## La4 Ru1 Si1 (C2/c)
r²SCAN results
elastic constant (C44): 24.3 GPa
elastic constant (C55): 22.4 GPa
elastic constant (C66): 14.3 GPa
elastic constant (C15): 15.1 GPa
elastic constant (C25): 2.8 GPa
elastic constant (C35): 1.5 GPa

## Ca2AuSb (Fm-3m)
r2SCAN+rVV10 results
elastic constant (C11): 108 GPa
elastic constant (C12): 22.9 GPa
elastic constant (C44): 24.8 GPa

## Pd1 Pt1 Sn4 (P4/mmm)
r²SCAN results
elastic constant (C11): 134 GPa
elastic constant (C12): 83.0 GPa
elastic constant (C13): 79.2 GPa
elastic constant (C33): 137 GPa
elastic constant (C44): 25.6 GPa
elastic constant (C66): 28.5 GPa

## C6H16Cl4N2Pb (P21/c)
r2SCAN+rVV10 results
elastic constant (C44): 6.7 GPa
elastic constant (C55): 6.7 GPa
elastic constant (C66): 4.0 GPa
elastic constant (C15): 1.8 GPa
elastic constant (C25): -1.7 GPa
elastic constant (C35): -3.8 GPa

## MgRhAu (Cm)
r²SCAN results
elastic constant (C44): 75.6 GPa
elastic constant (C55): 40.5 GPa
elastic constant (C66): 74.9 GPa
elastic constant (C15): 28.5 GPa
elastic constant (C25): -0.2 GPa
elastic constant (C35): -21.0 GPa

## Al1 Au1 Zr1 (P6_3mc)
r²SCAN results
elastic constant (C11): 238 GPa
elastic constant (C12): 98.4 GPa
elastic constant (C13): 75.5 GPa
elastic constant (C33): 175 GPa
elastic constant (C44): 83.0 GPa

## Ag5 Al2 (C2/c)
r²SCAN results
elastic constant (C11): 160 GPa
elastic constant (C12): 87.7 GPa
elastic constant (C13): 80.1 GPa
elastic constant (C22): 137 GPa
elastic constant (C23): 90.8 GPa
elastic constant (C33): 159 GPa

## Cu1 Sc5 Se4 (I4/m)
r²SCAN results
elastic constant (C16): -13.4 GPa

## Cu2MgSiSe2S2 (C2)
r²SCAN results
elastic constant (C46): 0.8 GPa

## Al1 La2 Pt4 Si3 (P-4m2)
r²SCAN results
elastic constant (C11): 224 GPa
elastic constant (C12): 88.3 GPa
elastic constant (C13): 122 GPa
elastic constant (C33): 217 GPa
elastic constant (C44): 72.9 GPa
elastic constant (C66): 20.5 GPa

## Pt2 Sc1 Sn1 (Cmcm)
r²SCAN results
elastic constant (C11): 158 GPa
elastic constant (C12): 122 GPa
elastic constant (C13): 96.8 GPa
elastic constant (C22): 180 GPa
elastic constant (C23): 132 GPa
elastic constant (C33): 264 GPa

## Ba1 Cu1 O5 Ru1 (P-1)
r²SCAN results
elastic constant (C24): 18.7 GPa
elastic constant (C25): 22.4 GPa
elastic constant (C26): -24.8 GPa
elastic constant (C34): -41.5 GPa
elastic constant (C35): 0.7 GPa
elastic constant (C36): -5.3 GPa

## Ba1 Sn2 Te3 (P-3m1)
r2SCAN+rVV10 results
elastic constant (C11): 68.6 GPa
elastic constant (C12): 17.4 GPa
elastic constant (C13): 32.7 GPa
elastic constant (C33): 64.1 GPa
elastic constant (C44): 39.2 GPa
elastic constant (C14): 18.1 GPa

## Ca2 S5 Sb2 (P2_1/c)
r2SCAN+rVV10 results
elastic constant (C44): 15.4 GPa
elastic constant (C55): 22.7 GPa
elastic constant (C66): 16.1 GPa
elastic constant (C15): 1.3 GPa
elastic constant (C25): -1.3 GPa
elastic constant (C35): -9.7 GPa

## As1 Ge2 Sc6 Te3 (C2/m)
r²SCAN results
elastic constant (C11): 158 GPa
elastic constant (C12): 29.9 GPa
elastic constant (C13): 35.0 GPa
elastic constant (C22): 139 GPa
elastic constant (C23): 57.7 GPa
elastic constant (C33): 132 GPa

## La4 Rh3 Zn1 (Pmm2)
r²SCAN results
elastic constant (C44): 23.9 GPa
elastic constant (C55): 11.1 GPa
elastic constant (C66): 17.7 GPa

## As1 Cu1 Sc2 (P2_1/m)
r²SCAN results
elastic constant (C44): 78.5 GPa
elastic constant (C55): 46.5 GPa
elastic constant (C66): 69.7 GPa
elastic constant (C15): -8.9 GPa
elastic constant (C25): -0.2 GPa
elastic constant (C35): -5.7 GPa

## Co2 Y1 (P6/mmm)
r²SCAN results
elastic constant (C11): 197 GPa
elastic constant (C12): 111 GPa
elastic constant (C13): 51.1 GPa
elastic constant (C33): 161 GPa
elastic constant (C44): 47.7 GPa

## Ag2 Au1 In1 Mg2 Sc2 (P-4m2)
r²SCAN results
elastic constant (C11): 143 GPa
elastic constant (C12): 34.2 GPa
elastic constant (C13): 69.4 GPa
elastic constant (C33): 100 GPa
elastic constant (C44): 55.8 GPa
elastic constant (C66): 16.0 GPa

## Al16 Fe7 Ti6 (Fm-3m)
r²SCAN results
elastic constant (C11): 192 GPa
elastic constant (C12): 87.0 GPa
elastic constant (C44): 115 GPa

## B12 H12 Ni1 (C2/c)
r2SCAN+rVV10 results
remark: elastically unstable
elastic constant (C11): 161 GPa
elastic constant (C12): 2.1 GPa
elastic constant (C13): 3.4 GPa
elastic constant (C22): 18.7 GPa
elastic constant (C23): 5.3 GPa
elastic constant (C33): 16.7 GPa

## C26H30Cl2F2N4O2Pd (P-1)
r2SCAN+rVV10 results
elastic constant (C44): 12.0 GPa
elastic constant (C55): 4.0 GPa
elastic constant (C66): 5.7 GPa
elastic constant (C14): 0.4 GPa
elastic constant (C15): 2.0 GPa
elastic constant (C16): -1.9 GPa

## Ag3BiSe4 (I-42m)
r2SCAN+rVV10 results
elastic constant (C11): 58.4 GPa
elastic constant (C12): 49.9 GPa
elastic constant (C13): 49.7 GPa
elastic constant (C33): 57.5 GPa
elastic constant (C44): 13.0 GPa
elastic constant (C66): 12.2 GPa

## Ti5IrGa2 (I4/mmm)
r²SCAN results
elastic constant (C11): 250 GPa
elastic constant (C12): 98.8 GPa
elastic constant (C13): 118 GPa
elastic constant (C33): 188 GPa
elastic constant (C44): 94.4 GPa
elastic constant (C66): 54.4 GPa